Calculated properties

* MnGeSb2TeSe4 (space group Cm): r²SCAN average distance from the Mn site to its 6 nearest neighbors 2.819 Å